Computed values

| compound | space group | functional | exfoliation energy [meV/Å²] | E_exf per atom [meV atom⁻¹] | monolayer ionization energy [eV] |
|---|---|---|---|---|---|
| Bi2BaF12 | P-1 | r2SCAN+rVV10 | 19.9 | 32 | 11.07 |